{"formula": "SrSnIrO6", "sg": "P-31c, trigonal", "xc": "r2SCAN shifted to the HSE06 gap", "refractive index for 589 nm light polarised normal to the c axis": 3.14, "refractive index along the c axis at 589 nm": 2.42}
{"formula": "Li6Pt2Cu", "sg": "R-3m, rhombohedral", "xc": "r2SCAN meta-GGA", "mean Bader effective charge QB of Li [e]": 0.85, "mean Bader effective charge QB of Pt [e]": -2.08, "mean Bader effective charge QB of Cu [e]": -0.92}